Computed values

1. fluorite-type tin dioxide: DFT (PBEsol) conventional cell volume 130.6 Å³, number of formula units Z 4
2. Sr3MgCo2O6 in C2: MACE-MPA-0 (machine-learned potential) (remark: not the ground state) unit cell volume (Z = 2) 375.8 Å³
3. rhombohedral ZnTiO3 (zinc metatitanate) in R32: DFT (PBEsol) unit cell volume (hexagonal axes, Z = 6) 310.2 Å³
4. monoclinic HfNb2MoN4 (hafnium niobium molybdenum nitride) in P2/m: DFT (PBEsol) unit-cell volume 85.12 Å³, number of formula units Z 1
5. monoclinic Li7BiSe2 (lithium bismuth selenide) in C2/m: DFT (r2SCAN) volume of the conventional unit cell (Z = 6) 1109 Å³
6. HgZnS2 in P3m1: DFT (PBE) unit cell volume (4 atoms) 93.70 Å³
7. 1T-PdS2 in P-3m1: rev-vdW-DF2 cell volume (3 atoms) 51.41 Å³
8. tetragonal Zr-Al compound ZrAl in P4/mmm: revTPSS unit-cell volume (2 atoms) 37.87 Å³